[RPBE] Cs [Im-3m, cubic]: conventional cell volume (2 atoms) = 263.7 Å³
[DFT (PBE)] ScBi2AlO6 [R3, rhombohedral]: unit cell volume (hexagonal axes, 30 atoms) = 382.6 Å³
[DFT (PBEsol)] K2SeBr6 [Fm-3m, cubic]: conventional cell volume = 1109 Å³, number of atoms in the cell = 36
[HSE06+D3(BJ)] La2SeO5 [Aem2, orthorhombic]: unit cell volume = 1031 Å³, number of atoms in the cell = 64
[r2SCAN+rVV10] CsKHgGe [Pbcm, orthorhombic]: conventional cell volume = 576.6 Å³, number of atoms in the cell = 16
[PET-OMat-S (machine-learned potential)] La4Pt2CuAg5 [Fmm2, orthorhombic]: conventional cell volume = 1159 Å³, number of formula units Z = 4
[r2SCAN meta-GGA] MgZrPtAg [F-43m, cubic]: cell volume = 287.7 Å³, number of atoms in the cell = 16, volume per atom = 17.98 Å³
[vdW-DF3-opt2] ScHfCu2 [I4/mmm]: conventional cell volume = 131.9 Å³, number of formula units Z = 2, volume per atom = 16.48 Å³
[rev-vdW-DF2] Sn2SiGe2 [R3m, rhombohedral]: unit cell volume (hexagonal axes) = 830.4 Å³, number of formula units Z = 6
[r2SCAN meta-GGA] Al3Ti8N7 [R-3m, rhombohedral]: conventional cell volume (hexagonal axes, Z = 3) = 589.1 Å³, volume per atom = 10.91 Å³
[r2SCAN meta-GGA] ZrNbCN [P4mm]: unit cell volume = 187.9 Å³, number of atoms in the cell = 16, volume per atom = 11.74 Å³
[MACE-MPA-0 (machine-learned potential)] KNaTaAsO6 [F-43m, cubic]: unit cell volume = 463.0 Å³, number of formula units Z = 4
[MACE-MPA-0 (machine-learned potential)] YLuO3 [Pnma, orthorhombic]: volume of the conventional unit cell (20 atoms) = 272.3 Å³
[DFT (PBE)] B2 MgAg [Pm-3m]: volume of the unit cell (2 atoms) = 36.74 Å³
[r2SCAN meta-GGA] ZrTi2 [P6/mmm, hexagonal]: conventional cell volume = 58.89 Å³, number of atoms in the cell = 3, volume per atom = 19.63 Å³
[r2SCAN+rVV10] PbCdGe2Cl8 [P-1, triclinic]: unit cell volume = 330.2 Å³, number of formula units Z = 1